Calculated properties

Within PET-OMat-S (machine-learned potential), SnGe3O8 in C2/m is found to have an average lattice thermal conductivity at 300 K of 17.04 W/m-K and a κ_l,avg (300 K, no isotope scattering) of 17.60 W/m-K. Within DFT-r2SCAN, Sc2Au2SnGe in P-4m2 (remark: doubtful) is found to have an average lattice thermal conductivity at 300 K of 9.583 W/m-K and a κ_l,avg (300 K, no isotope scattering) of 9.642 W/m-K. Within PET-MAD-S 1.6+D3(BJ) (machine-learned potential), InAlP2 in P3m1 (+1.5% biaxial strain in the (0001) plane) is found to have an average lattice thermal conductivity at 300 K of 37.74 W/m-K, an in-plane (⊥ c) lattice thermal conductivity at 300 K of 43.74 W/m-K, a c-axis κ_lat at 300 K of 25.74 W/m-K and a κ_l,avg (300 K, no isotope scattering) of 37.88 W/m-K.